DFT results

Formula  Space group  Method  Result
LaPdZn$_{2}$  R3m, #160  HSE06  volume of the conventional unit cell (hexagonal axes) 258.6 Å³; number of atoms in the cell 12
C18H12N4  P-1  PET-OMat-S+D3(BJ) (machine-learned potential)  volume of the conventional unit cell 359.2 Å³; number of atoms in the cell 34
CsTl$_{4}$Cl$_{5}$  Cmcm, #63  PBE  volume of the conventional unit cell (40 atoms) 1430 Å³; volume per atom 35.76 Å³
SnGeSi$_{2}$O$_{8}$  C2, #5  PBEsol  volume of the conventional unit cell 365.0 Å³; number of formula units Z 2